Calculations on Lu5Y6CuO18 (Cm) with DFT-r2SCAN yield a unit cell volume (Z = 2) of 842.4 Å³.
With WC, we obtain for intermetallic PtCu$_{6}$ (R-3m, No. 166) a unit cell volume (hexagonal axes) of 253.6 Å³ and a number of atoms in the cell of 21.
Calculations on zirconium diselenide (I4$_{1}$/amd, No. 141) with MACE-MPA-0 (machine-learned potential) yield a unit cell volume of 331.1 Å³ and a number of atoms in the cell of 12.
Calculations on SrRhIrGe2 (P4/nmm) with DFT-r2SCAN yield a unit cell volume (10 atoms) of 187.8 Å³.